| formula | space group | theory | Ta 5d PDOS at E_F (states/eV/Ta atom) | Ru 4d PDOS at E_F (states/eV/Ru atom) | Pd 4d PDOS at E_F (states/eV/Pd atom) | Pt 5d PDOS at E_F (states/eV/Pt atom) |
|---|---|---|---|---|---|---|
| PtPdRuTa | #47 | r²SCAN | 0.22 | 1.17 | 0.56 | 0.59 |